Simulation summary

r2SCAN+rVV10 predicts that Ca7As3N2 in Cmmm, No. 65 has an energy above hull of 110 meV/atom, a cohesive energy of 4.07 eV/atom, a states at Fermi level of 0.39 per eV per atom, an unenhanced Sommerfeld coefficient of 10.9 mJ/(mol K²) and a density of 3.38 g/cm³.

DFT-r2SCAN gives MoPd9Ag2 in P4/mmm, No. 123 an energy above hull of 42 meV/atom, a cohesive energy of 4.07 eV/atom, a states at Fermi level of 0.87 per eV per atom, an unenhanced Sommerfeld coefficient of 24.6 mJ/(mol K²) and a density of 11.51 g/cm³.

DFT-r2SCAN predicts that UCo4Sn in F-43m, No. 216 has an energy above hull of 98 meV/atom, a cohesive energy of 4.61 eV/atom, a states at Fermi level of 1.23 per eV per atom, an unenhanced Sommerfeld coefficient of 17.46 mJ/(mol K²), a density of 11.23 g/cm³ and a formation energy with spin-orbit coupling of -0.030 eV/atom.

DFT-r2SCAN predicts that Ti2MoNi in P4/mmm, No. 123 has an energy above hull of 21 meV/atom, a cohesive energy of 5.17 eV/atom, a states at Fermi level of 0.87 per eV per atom, an unenhanced Sommerfeld coefficient of 8.20 mJ/(mol K²) and a density of 7.13 g/cm³.